Simulation summary

## K2FeO4 [Pnma]
r²SCAN+U results
spacing between the uppermost valence band and the next one of like spin: 0.00 eV